Simulation summary

1. Mg2SnGeN4 in Pc: DFT (r2SCAN) unit cell volume 205.0 Å³, number of atoms in the cell 16, volume per atom 12.81 Å³
2. rhombohedral Mg2Cu3O5 in R3m, rhombohedral: SevenNet-0 (machine-learned potential) unit cell volume (hexagonal axes, 30 atoms) 356.9 Å³
3. Sn2PbSiO8 in C2: MACE-MPA-0+D3(BJ) (machine-learned potential) unit cell volume 332.3 Å³, number of formula units Z 2
4. GaAl2Sb3 in Cc: r2SCAN+rVV10 unit cell volume 694.6 Å³, number of formula units Z 4
5. rhombohedral CaNH (calcium imide) in R3m, rhombohedral: DFT (PBEsol) unit cell volume (hexagonal axes) 98.73 Å³, number of atoms in the cell 9, volume per atom 10.97 Å³
6. orthorhombic TiAl (titanium aluminide) in Cmcm, orthorhombic: DFT (PBE) unit cell volume (Z = 4) 132.3 Å³, volume per atom 16.54 Å³
7. tetragonal Ca4PbO5 in I4, tetragonal: DFT (PBEsol) unit cell volume 288.4 Å³, number of atoms in the cell 20
8. Sn2GeSi9 in P3m1: DFT (PBEsol) unit cell volume (Z = 1) 267.3 Å³
9. Mo2RhNi in Pmmm: DFT (PBEsol) unit cell volume 54.15 Å³, number of atoms in the cell 4
10. Ag2PdCl6 in Pnnm: DFT (r2SCAN) unit cell volume 414.5 Å³, number of atoms in the cell 18
11. SnGe3Te4 in Pm-3m: DFT (PBEsol) unit cell volume 216.0 Å³, number of formula units Z 1
12. tetragonal SnZrTi2O8 in P422, tetragonal: LAK unit cell volume 128.7 Å³, number of formula units Z 1